First-principles data

Ru4Al3Si in No. 123 / r2SCAN meta-GGA / unit-cell volume (8 atoms) 103.9 Å³
TaNbMo2C2N2 in No. 156 / r2SCAN meta-GGA / unit-cell volume 84.16 Å³ / number of formula units Z 1
In4N2PSb in Cm / PET-OMAD-S (machine-learned potential) / volume of the conventional unit cell 347.6 Å³ / number of atoms in the cell 16
Rh2NiAgAl12 in No. 139 / MACE-MPA-0 (machine-learned potential) / conventional cell volume 492.6 Å³ / number of formula units Z 2
K2Ag2CaCl6 in No. 12 / r2SCAN+rVV10 / cell volume (Z = 2) 609.6 Å³
SnWSe5 in P1 / r2SCAN+rVV10 / unit-cell volume 784.8 Å³ / number of formula units Z 4
TbB3O6 in C2/c / r2SCAN+rVV10 / unit cell volume 380.0 Å³ / number of formula units Z 4
Mg24Ni7VO32 in Pm-3m / r2SCAN+U / unit-cell volume (64 atoms) 593.3 Å³ / volume per atom 9.270 Å³
Zn2SnGeO6 in No. 146 / DFT-LDA / conventional cell volume (hexagonal axes, 30 atoms) 307.3 Å³
monoclinic AlNbO4 in C2/m / DFT (PBEsol) / unit cell volume (Z = 4) 282.1 Å³
HfZrGe2O8 in No. 82 / DFT (PBE) / conventional cell volume 255.6 Å³ / number of atoms in the cell 24 / volume per atom 10.65 Å³
Ta3W12MoN24 in No. 162 / r2SCAN meta-GGA / cell volume V 442.4 Å³ / number of formula units Z 1
WMoN2 in P3m1 / PET-MAD-S 1.6 (machine-learned potential) / volume of the conventional unit cell 160.9 Å³ / number of formula units Z 4 / volume per atom 10.06 Å³
CsMg3ZnNAs2 in No. 25 / HSE06 hybrid DFT / unit cell volume (8 atoms) 178.6 Å³
Ga4PAsSb2 in Amm2 / DFT (PBEsol) / volume of the conventional unit cell 396.8 Å³ / number of formula units Z 2 / volume per atom 24.80 Å³
Ba2NI in No. 166 / DFT (PBEsol) / unit-cell volume (hexagonal axes, 12 atoms) 372.8 Å³ / volume per atom 31.06 Å³
NaBiTi2O6 in P4mm / r2SCAN+D3(BJ)-ATM / unit cell volume 123.6 Å³ / number of formula units Z 1
Zn2Sn2S3Se in Pm / DFT (PBEsol) / unit cell volume 168.5 Å³ / number of atoms in the cell 8 / volume per atom 21.06 Å³
CsU2O6 in No. 74 / r2SCAN+U / conventional cell volume 705.2 Å³ / number of formula units Z 4
A15 V3Ge in No. 223 / DFT (PBE) / unit-cell volume 108.1 Å³ / number of formula units Z 2 / volume per atom 13.51 Å³
Cs3LaF6 in C2/m / r2SCAN meta-GGA / unit cell volume 512.2 Å³ / number of atoms in the cell 20 / volume per atom 25.61 Å³
Cd2ZnSeTe2 in No. 119 / r2SCAN meta-GGA / unit cell volume (12 atoms) 369.7 Å³ / volume per atom 30.81 Å³
LuAg2In in No. 225 / r2SCAN meta-GGA / cell volume 323.0 Å³ / number of atoms in the cell 16
FeCuSb in No. 160 / r2SCAN meta-GGA / conventional cell volume (hexagonal axes, 9 atoms) 158.0 Å³
Hf2Pd in I4/mmm / DFT (PBE) / unit cell volume (6 atoms) 117.1 Å³ / volume per atom 19.51 Å³
CdAl3Sb3Se in No. 160 / r2SCAN meta-GGA / unit cell volume (hexagonal axes, Z = 3) 700.6 Å³
Pb3CdSnTe5 in No. 8 / PET-OMat-S (machine-learned potential) / unit-cell volume (20 atoms) 671.8 Å³ / volume per atom 33.59 Å³
Ta2ZrMoP4 in P3m1 / PET-MAD-S 1.6 (machine-learned potential) / conventional cell volume 128.2 Å³ / number of atoms in the cell 8 / volume per atom 16.02 Å³
Ce2IrGe in P21/m / SevenNet-0 (machine-learned potential) / unit cell volume (8 atoms) 190.7 Å³
MAX-phase Ti2AlN / r2SCAN meta-GGA / unit cell volume 104.5 Å³ / number of atoms in the cell 8
Si in No. 12 / GFN1-xTB (tight binding) / cell volume V 365.7 Å³ / number of atoms in the cell 16
CaMg2GaN3 in No. 160 / r2SCAN meta-GGA / unit-cell volume (hexagonal axes, 21 atoms) 269.6 Å³ / volume per atom 12.84 Å³